- AlAuSe2 [P4_2/m], at 300 kelvin: r2SCAN+rVV10 cubic anharmonic force as a percentage of the harmonic force at classical thermal displacements 21, percentage share of four-phonon interactions in the scattering of heat-conducting phonons 10, wave-like tunneling share of κ_L in percent 3
- junction between CaSnO3 and PbSn0.75Ti0.25O3, (001) orientation, at the in-plane lattice constant of GdScO3: a dielectric-dependent hybrid+SOC valence band offset of CaSnO3 with respect to PbSn0.75Ti0.25O3 -1.38 eV, calculated band gap E_g of CaSnO3 4.95 eV, calculated band gap E_g of PbSn0.75Ti0.25O3 3.34 eV
- F-43m ZnTe(110) on R-3m RbLuO2(10-14): r2SCAN+rVV10 work of separation 0.46 J/m², shortest distance across the interface 1.91 Å, interface dipole 1.86 eV
- Fe4VHf3 [P4/mmm]: N12 ΔH_f -0.31 eV/atom
- BaSrAl3GaO8 [P3]: rMS-RPBEl (remark: doubtful: the cell and its end members may not have kept one structure) mixing energy relative to BaSrAl4O8 and BaSrGa4O8 in the P-31m structure 1.457 meV atom⁻¹
- PdK2As2Se6 [P-3]: r2SCAN+rVV10 shifted to the HSE06 gap refractive index for 589 nm light polarised normal to the c axis 4.28, c-axis refractive index at 589 nm 3.43
- wolframite-type TaGaO4 [P2/c], uniaxial strain ε = +1% along [100]: DFT-HSE06 calculated minimum direct band gap 5.378 eV
- ordered Mg0.5Hg0.5S [I-42d]: HISS+SOC calculated minimum direct band gap 2.688 eV